{"formula": "TaIrSe4", "sg": "Cm, monoclinic", "xc": "r2SCAN+rVV10", "density of states effective mass of holes [m0]": 3.1, "VB effective density of states at room temperature [cm^-3]": 1.4e+20, "energy separation between the two highest valence bands [eV]": 0.10}
{"formula": "ScIn(BO3)2", "sg": "R-3, rhombohedral", "case": "300 K", "xc": "r2SCAN", "κL,a [W m⁻¹ K⁻¹]": 15, "lattice thermal conductivity κl in the b direction [W m⁻¹ K⁻¹]": 15, "κph ∥ c [W m⁻¹ K⁻¹]": 13}
{"formula": "Ta4CuAg2", "sg": "Cmmm, orthorhombic", "xc": "LDA", "theoretical E_gap [eV]": 0.00}
{"formula": "ScGa2AlN4", "sg": "Cmmm", "case": "+1% biaxial strain in the (010) plane", "xc": "PBEsol", "strain-induced change in total energy [meV/atom]": 1.942, "average in-plane stress (tensile positive) [GPa]": 3.510}
{"formula": "Na2AuAs", "sg": "Cmcm, orthorhombic", "xc": "HSE06 with spin–orbit coupling", "Seebeck coefficient along a at zero doping and T = 600 K [μV/K]": -415, "Seebeck coefficient along a at zero doping and T = 900 K [μV/K]": -305, "Seebeck coefficient along b at zero doping and T = 600 K [μV/K]": -268, "Seebeck coefficient along b at zero doping and T = 900 K [μV/K]": -201, "intrinsic Scc(600 K) [μV/K]": -178, "intrinsic Scc(900 K) [μV/K]": -158}
{"formula": "Ba2AgAs", "sg": "Fm-3m, cubic", "xc": "HSE06", "theoretical smallest direct gap [eV]": 0.83, "theoretical band gap with SOC [eV]": 0.49}
{"formula": "Rb2LiCuMg2Te4", "sg": "C222, orthorhombic", "case": "Li-on-Mg antisite defect (Li_Mg)", "xc": "r2SCAN+rVV10, against HSE06's band edges", "acceptor ionization energy [eV]": 0.65, "deepest defect level measured from the nearest band edge [eV]": 0.65}
{"formula": "Bi4Nb2O11(0 0 1)", "sg": "P-1, triclinic", "case": "a half-occupied layer of O termination above O", "xc": "r2SCAN", "perpendicular relaxation of the outermost oxygen atoms away from the slab's central plane [Å]": 0.07}
{"formula": "film of VN(100) (Fm-3m) on ScAlCO(10-11) (R-3m)", "xc": "r2SCAN+rVV10 with HSE06 band edges", "remark": "this method failed a lab check: a barrier's change between two metals on one substrate", "Schottky barrier to the conduction band [eV]": 0.340, "Schottky barrier to the valence band [eV]": 0.829}
{"formula": "NaKPdH2", "sg": "I4mm, tetragonal", "xc": "PET-OMAD-S (machine-learned potential)", "formation energy from the elements [eV per atom]": -0.23}
{"formula": "PS2", "sg": "C2, monoclinic", "xc": "PET-OMat-S+D3(BJ) (machine-learned potential)", "volume per atom [A^3/atom]": 22.1}
{"formula": "scheelite-type yttrium chromate(V)", "xc": "r2SCAN+U", "single-crystal elastic constant C11 [GPa]": 259, "single-crystal elastic constant C12 [GPa]": 138, "single-crystal elastic constant C13 [GPa]": 101, "single-crystal elastic constant C33 [GPa]": 219, "single-crystal elastic constant C44 [GPa]": 59.8, "single-crystal elastic constant C66 [GPa]": 72.3}